First-principles data

Formula & Space group & System & Theory & Remark & Result \\
\hline
AlAsO4 & F-43m, #216 & - & HSE06 & doubtful: two programs disagree under PBEsol & theoretical bandgap 6.1 eV \\
BaAg2Bi2O6 & C2/m, #12 & - & HSE06 & - & theoretical band gap with SOC 0.00 eV \\
CoZr6Cl15 & Im-3m, #229 & temp. 300 K & r2SCAN & - & monoisotopic lattice thermal conductivity 1.7 W/(m K); isochoric heat capacity per unit volume 1.56 MJ/(m³ K); anharmonic linewidth/frequency (heat-capacity-weighted, %) 2.2; 3rd-order/2nd-order force ratio in percent for thermal displacements with classical statistics 18 \\
LiSO3F & C2/m & +1.5% biaxial strain in the (001) plane & r2SCAN+D3(BJ) & - & theoretical lowest direct bandgap 6.849 eV \\
La4GeSb2 & I-42d, #122 & - & r2SCAN+rVV10 & - & average net Bader charge per La atom 1.33 e; average net Bader charge per Ge atom -1.91 e; average net Bader charge per Sb atom -1.71 e \\
chalcopyrite CuGaS2 & - & native gallium interstitial (Ga_i) & r2SCAN with HSE06 band edges & - & PL FWHM (300 K, hole capture, initial charge -1) 0.34 eV \\
Tb2PbTe & I4_1/amd, #141 & - & r2SCAN & - & MFP below which phonons contribute 50% of κ_lat at 300 K (r²SCAN, BTE) 42.9 nm; four-phonon contribution to the total scattering rate of heat-carrying phonons at 300 K (BTE, r2SCAN) 14.0 % \\
ScVO4 & C2/m, #12 & - & r2SCAN & - & electron effective mass m_n* (density of states) 4.8 m0; effective DOS N_c (T = 300 K) 2.6e+20 cm^-3; energy separation to the next conduction band 0.09 eV; m_h* 4.6 m0; hole DOS effective mass 11 m0; N_v at 300 K 8.8e+20 cm^-3 \\
wurtsalt ZnZrN2 & P3m1, #156 & electrons as charge carriers & HSE06+SOC & - & Seebeck coefficient at 900 K and a carrier concentration of 1e+18 cm⁻³ -838 uV/K; Seebeck coefficient at 900 K and a carrier concentration of 1e+19 cm⁻³ -640 uV/K; Seebeck coefficient at 900 K and a carrier concentration of 1e+20 cm⁻³ -441 uV/K; Seebeck coefficient at 900 K and a carrier concentration of 1e+21 cm⁻³ -243 uV/K \\
Ni4PdN & C2/c, #15 & - & r2SCAN & - & Im ε_inter at ħω = 3 eV 12; Im ε_inter at ħω = 5 eV 5.9 \\
Ga7N2P2As3 & Cm, #8 & - & HSE06 & - & a-axis lattice constant 12.31 Å; cell parameter along the b axis 3.748 Å; length of lattice vector c 11.16 Å; D_calc 5.198 g/cc; ⟨d_NN⟩ 2.202 Å; lattice angle β of the conventional cell 94.94 degrees \\
BiBO3 & P2_1/c, #14 & boron monovacancy (V_B) & r2SCAN with HSE06 band edges & - & E(2+/+) - E_VBM 0.71 eV; E_CBM - E(2+/+) 3.72 eV; E(+/-) - E_VBM 1.26 eV; E_CBM - E(+/-) 3.17 eV; E(-/3-) - E_VBM 1.42 eV; E_CBM - E(-/3-) 3.01 eV \\